[MACE-MPA-0 (machine-learned potential)] Ti3Nb2C2N3 (R3m): unit cell volume (hexagonal axes, 30 atoms) = 309.7 Å³
[r2SCAN meta-GGA] LiSi6As3 (C2/m): unit cell volume = 860.8 Å³, number of atoms in the cell = 40, volume per atom = 21.52 Å³
[HSE06 hybrid DFT] Cs2K3CuBi2 (R3m): unit cell volume (hexagonal axes, Z = 3) = 995.5 Å³
[r2SCAN+rVV10] Ba₂CdS₃ (Pnma): unit cell volume = 669.8 Å³, number of formula units Z = 4
[r2SCAN meta-GGA] YAu2Zn2 (I4/mmm): unit cell volume = 192.3 Å³, number of formula units Z = 2
[r2SCAN meta-GGA] BaPdAg₂Ga₄ (R-3m): unit cell volume (hexagonal axes) = 497.3 Å³, number of formula units Z = 3
[MACE-MPA-0 (machine-learned potential)] cubic Sc₂O₃ (Ia-3): unit cell volume (80 atoms) = 975.1 Å³
[PET-OMat-S (machine-learned potential)] MgBePb₂P₄ (I-4): unit cell volume = 383.1 Å³, number of formula units Z = 2
[MS2] face-centered cubic Pd: unit cell volume (4 atoms) = 58.37 Å³
[GFN1-xTB (tight binding)] WTiS₂Se₂ (P-6m2): unit cell volume = 105.8 Å³, number of atoms in the cell = 6
[r2SCAN meta-GGA] Sr₃Pd (Pnma): unit cell volume (Z = 4) = 630.9 Å³
[PBEsol+U] BaZrV2O8 (P-3m1): unit cell volume = 197.7 Å³, number of atoms in the cell = 12
[r2SCAN+rVV10] Pt (Fm-3m): unit cell volume (4 atoms) = 60.44 Å³
[r2SCAN+rVV10] AlSe (P63/mmc): unit cell volume (Z = 4) = 200.3 Å³
[PET-MAD-S 1.6 (machine-learned potential)] Ag₂AlGaSSe₃ (P1): unit cell volume = 190.0 Å³, number of atoms in the cell = 8, volume per atom = 23.75 Å³
[GGA-PBEsol] LuTaSe₄ (P2/c): unit cell volume (Z = 2) = 283.1 Å³
[GGA-PBEsol] Ti5Te4 (I4/m): unit cell volume (18 atoms) = 371.6 Å³
[rVV10] PN2F5 (P1): unit cell volume (8 atoms) = 127.1 Å³, volume per atom = 15.89 Å³
[GGA-PBEsol] HfSnO₄ (P2₁/c): unit cell volume (Z = 2) = 148.3 Å³, volume per atom = 12.36 Å³
[r2SCAN+D3(BJ)] In₃GaO₆ (R3): unit cell volume (hexagonal axes) = 353.9 Å³, number of formula units Z = 3
[GGA-PBE] BaSnZr₂O₆ (P4/mmm): unit cell volume = 148.8 Å³, number of atoms in the cell = 10
[r2SCAN meta-GGA] Pa₂OsIr (Amm2): unit cell volume (8 atoms) = 170.6 Å³
[rev-vdW-DF2] ZrRuAuZn (Pmmm): unit cell volume = 65.34 Å³, number of atoms in the cell = 4
[PBE+D3] CaB₆ (Pm-3m): unit cell volume = 69.72 Å³, number of atoms in the cell = 7, volume per atom = 9.960 Å³
[PBE0+SOC] SrInSnH (P3m1): unit cell volume (4 atoms) = 98.83 Å³, volume per atom = 24.71 Å³
[r2SCAN meta-GGA] MgRu₂O₅ (Cm): unit cell volume (16 atoms) = 189.1 Å³
[r2SCAN meta-GGA] AgPtRhO₄ (P2/m): unit cell volume (7 atoms) = 93.80 Å³, volume per atom = 13.40 Å³
[r2SCAN meta-GGA] cubic LaCuO₃: unit cell volume = 56.74 Å³, number of atoms in the cell = 5
[r2SCAN meta-GGA] Li2Cu2TeO6 (C2/m): unit cell volume (Z = 2) = 235.6 Å³
[DFT-LDA] periclase (MgO): unit cell volume = 72.18 Å³, number of atoms in the cell = 8
[HSE06+D3] ReMoVSe5Te (Cm): unit cell volume (18 atoms) = 374.8 Å³, volume per atom = 20.82 Å³
[HSE06 hybrid DFT] V12MoWMn2 (I4/mmm): unit cell volume = 413.4 Å³, number of formula units Z = 2